Computed values

r2SCAN+U gives CsMnGa2(PO4)3·2H2O [C2/c] an rms vibrational amplitude of cesium along a single axis at T = 298 K of 0.135 Å, an rms vibrational amplitude of manganese along a single axis at T = 298 K of 0.094 Å, an rms vibrational amplitude of gallium along a single axis at T = 298 K of 0.072 Å, an rms vibrational amplitude of hydrogen along a single axis at T = 298 K of 0.179 Å, an rms vibrational amplitude of phosphorus along a single axis at T = 298 K of 0.076 Å and an rms vibrational amplitude of oxygen along a single axis at T = 298 K of 0.106 Å. r2SCAN+rVV10 gives Na2S·5H2O [Cmcm, orthorhombic] an rms vibrational amplitude of sodium along a single axis at T = 298 K of 0.145 Å, an rms vibrational amplitude of oxygen along a single axis at T = 298 K of 0.154 Å, an rms vibrational amplitude of hydrogen along a single axis at T = 298 K of 0.198 Å and an rms vibrational amplitude of sulfur along a single axis at T = 298 K of 0.128 Å. r²SCAN predicts that Sr2PdH4 [Pnma, orthorhombic] has an rms vibrational amplitude of strontium along a single axis at T = 298 K of 0.102 Å, an rms vibrational amplitude of palladium along a single axis at T = 298 K of 0.100 Å and an rms vibrational amplitude of hydrogen along a single axis at T = 298 K of 0.194 Å. r²SCAN predicts that Ca(HSeO3)2·H2O [P-1, triclinic] has an rms vibrational amplitude of calcium along a single axis at T = 298 K of 0.098 Å, an rms vibrational amplitude of hydrogen along a single axis at T = 298 K of 0.178 Å, an rms vibrational amplitude of selenium along a single axis at T = 298 K of 0.105 Å and an rms vibrational amplitude of oxygen along a single axis at T = 298 K of 0.132 Å.